Computed values

Calculations on Ag3AuSn2Ti2Te8 (space group C2) with DFT (PBEsol) yield a mixing enthalpy with respect to Fmm2 Ag2SnTiTe4 and Fmm2 Au2SnTiTe4 of 0.554 meV/atom.